DFT results

crystal & space group & case & theory & remark & result \\
\hline
Ta$_2$NbRu & P4/mmm, no. 123 & - & OFR2 & - & DOS within ~0.2 eV of E$_F$ 0.497 states/eV per atom; mean Fermi speed 5.600 10⁵ m/s \\
WNbMo$_4$ & P$\bar{3}$m1, no. 164 & - & hybrid DFT (HSE06) & doubtful & DOS within ~0.2 eV of E$_F$ 0.433 states/eV per atom \\
Sn2NbSe5S & Cm & - & r²SCAN+D3(BJ) & - & DOS within ~0.2 eV of E$_F$ 0.211 states/eV per atom \\
SnGe$_3$Pb$_6$ & R3m, no. 160 & - & DFT (PBEsol) & - & DOS within ~0.2 eV of E$_F$ 0.246 states/eV per atom \\
YV$_2$Ga$_2$ & I4/mmm, no. 139 & pressurized to 15 GPa & DFT (r2SCAN) & - & DOS within ~0.2 eV of E$_F$ 0.832 states/eV per atom \\
TiMoRu$_3$Co$_3$ & P4mm, no. 99 & - & mBEEF & - & DOS within ~0.2 eV of E$_F$ 1.019 states/eV per atom \\
Pt$_7$Si & Fm$\bar{3}$m, no. 225 & - & TM & - & DOS within ~0.2 eV of E$_F$ 1.045 states/eV per atom \\
Hf$_5$Pt$_3$ & P$\bar{4}$m2, no. 115 & - & MS-B86bl & - & DOS within ~0.2 eV of E$_F$ 0.680 states/eV per atom \\
TaNiAl & Imma & - & DFT (r2SCAN) & - & DOS within ~0.2 eV of E$_F$ 0.791 states/eV per atom \\
Pt$_2$RhSc & P4/mmm, No. 123 & -1% uniaxial strain along [100] & DFT (r2SCAN) & - & DOS within ~0.2 eV of E$_F$ 0.798 states/eV per atom; mean Fermi speed 4.496 10⁵ m/s; E$_{strain}$ 1.030 meV per atom; uniaxial stress σ (positive in tension) -2.094 GPa \\
Pd$_5$S & C2/m, no. 12 & - & mBEEF & - & DOS within ~0.2 eV of E$_F$ 0.745 states/eV per atom \\
YNi4Cd & F-43m & -1% biaxial strain in the (001) plane & DFT (PBEsol) & - & DOS within ~0.2 eV of E$_F$ 0.738 states/eV per atom; E$_{strain}$ 2.209 meV per atom; average in-plane stress (tensile positive) -2.420 GPa \\